Simulation summary

Y₈BSe₃S₄ (R-3m) | r²SCAN | imaginary part of the interband dielectric function at 0.5 eV: 48 | imaginary part of the interband dielectric function at 0.75 eV: 21 | imaginary part of the interband dielectric function at 1 eV: 14 | imaginary part of the interband dielectric function at 1.25 eV: 8.5 | imaginary part of the interband dielectric function at 1.5 eV: 7.0 | imaginary part of the interband dielectric function at 2 eV: 4.9
Pb₃Te₂S (Immm) | HSE06 | calculated energy gap: 0.87 eV
Y₄Ag₃Zn (P4/mmm), Zn-site Au, 1 in 4 | HSE06 | near-Fermi-level density of states (DOS, window half-width ≈ 0.4 eV): 0.555 states/eV per atom
Zr4ZnAlC2 (P-6m2) | r²SCAN | ħω_p: 3.71 eV | rms electron group velocity at EF: 3.59 ×10⁵ m/s | ρ0 × λ: 16.1 ×10⁻¹⁶ Ω m² | minimum plasma frequency: 1.74 eV | ωp,max: 4.37 eV | ρλ along the most favorable axis: 11.8 ×10⁻¹⁶ Ω m²
Zr₃Tc₂Ga (P-3m1) | r²SCAN, with independent particles | film extinction coefficient at 365 nm: 3.65 | n (film, λ = 365 nm): 3.38
BaSiO₃ (C2/c) | r²SCAN shifted to the HSE06 gap | refractive index for 589 nm light polarised parallel to the b-axis: 1.64 | na(589 nm): 1.64 | refractive index along c* at a wavelength of 589 nm: 1.66 [lab value: BaSiO3 (amorphous): refractive index = 1.646 (at 589 nm)]
OsP₄ (P2₁/c) | r²SCAN | formation energy: -0.45 eV/atom
In₄Ga₃P₃As₄ (R3m), +3% uniaxial strain along [0001] | r²SCAN | lowest zone-centre optic mode frequency (negative when imaginary): 30.73 1/cm
Sr4SnN4 (P-1) | r²SCAN | G-modulus: 33.8 GPa | Young's modulus: 88.1 GPa | Poisson ratio (ν): 0.30 | ρ: 5.01 g cm⁻³ | bulk modulus B: 73.5 GPa | universal anisotropy: 0.88
Co₁₃Pt₃ (P-6m2) | r²SCAN | formation energy: -0.05 eV/atom
Ac₄TiO₄Se₄ (C2/m) | r²SCAN shifted to the HSE06 gap | calculated offset of the absorption onset above the band gap: 0.05 eV | optical absorption edge at 10 μm⁻¹ (direct transitions only): 2.25 eV | coefficient of direct absorption for 589 nm light: 2.1 per μm | ideal solar conversion efficiency of a 0.5 micron thick PV cell without phonon-assisted absorption: 27.7 %
LaSBr (P2₁/c) | r²SCAN+rVV10 | formation energy: -2.44 eV/atom
Mn₃Ni₉Ga₃Al (Pm-3m) | r²SCAN | number of 4p electrons per gallium atom in filled states: 2.8 | centre of gravity of the occupied Ga 4p states with respect to the Fermi energy: -4.19 eV | number of 3p electrons per aluminum atom in filled states: 2.8 | centre of gravity of the occupied Al 3p states with respect to the Fermi energy: -3.95 eV
LaCoAsO₆ (C2) | HSE06 | calculated energy gap: 2.87 eV
Ba₂AuP₃ (P2₁/c) | r²SCAN+rVV10 shifted to the HSE06 gap | long-wavelength refractive index: 3.57 | ε_inf: 12.7 | index of refraction n for 589 nm light: 3.90 | optical anisotropy Δn in the long-wavelength limit: 0.796 | birefringence (λ = 589 nm): 2.362 | optical absorption edge at 1 μm⁻¹ (direct transitions only): 1.01 eV
CoRhTeO₆ (P-31c) | r²SCAN+U | G-modulus: 69.7 GPa | Young's modulus: 181 GPa | Poisson ratio (ν): 0.30 | ρ: 6.44 g cm⁻³ | bulk modulus B: 137 GPa | universal anisotropy: 0.52